DFT (r2SCAN) gives a (110)-oriented surface of BiNi2Y5 (I4/mcm, No. 140) (outermost layer Y2Bi2, subsurface 2 Y and, on the other side, outermost layer 2 Y, subsurface Ni) a mean surface energy γ of 1.08 J/m2 and a half the trace of the mean surface stress tensor (tensile positive) of 1.7 N/m.
vdW-DF2 predicts that ZrHf2Se5S (Cm, No. 8) (remark: doubtful: it includes the strain energy of another functional's geometry) has a mixing enthalpy with respect to Cm Hf2ZrS6 and Cm Hf2ZrSe6 of 2.825 meV per atom.
DFT (r2SCAN) predicts that Y2TaAs3O (Immm) has a mean atomic volume of 21.2 A^3/atom.
r²SCAN+rVV10 gives ZrSeS (P3m1, No. 156) a 4d-projected electron count per Zr site in the occupied bands of 2.6, a 4p-projected electron count per Se site in the occupied bands of 4.5, a centroid of the occupied Se 4p PDOS (E_VBM = 0) of -2.14 eV, a 3p-projected electron count per S site in the occupied bands of 4.6 and a centroid of the occupied S 3p PDOS (E_VBM = 0) of -2.82 eV.